Simulation summary

Ni4In5 [I4/mmm, No. 139] by HSE → unit-cell volume 301.3 Å³, number of formula units Z 2
Nb3Mo18Tc4S47 [P31m, No. 157] by r2SCAN+rVV10 → unit-cell volume (Z = 1) 1296 Å³
LaHf3N5 [Cm, No. 8] by GGA-PBEsol → unit-cell volume (18 atoms) 252.5 Å³
ZnPb4Se4Te [I4mm, No. 107] by PET-OMAD-S (machine-learned potential) → unit-cell volume (20 atoms) 557.6 Å³
Hg2MgZn2S2Te3 [Pm] by GGA-PBEsol → unit-cell volume 556.0 Å³, number of formula units Z 2
LuCo5 [P6/mmm] by r²SCAN → unit-cell volume (6 atoms) 80.34 Å³, volume per atom 13.39 Å³
potassium hexafluorobromate [R-3m, No. 166] by LDA → unit-cell volume (hexagonal axes) 312.6 Å³, number of formula units Z 3
IrCo3GeSi3 [R3, No. 146] by N12 → unit-cell volume (hexagonal axes, Z = 3) 280.2 Å³
Hg2SeTe [P3m1, No. 156] by PET-OMat-S (machine-learned potential) → unit-cell volume 135.6 Å³, number of formula units Z 1, volume per atom 33.91 Å³
wulfenite (PbMoO4) [I41/a] by GGA-PBE → unit-cell volume 373.7 Å³, number of atoms in the cell 24
potassium phosphide [P63/mmc, No. 194] by HSEsol → unit-cell volume (Z = 2) 271.7 Å³
HgCdS2 [Cm] by PET-OMat-S (machine-learned potential) → unit-cell volume 424.9 Å³, number of formula units Z 4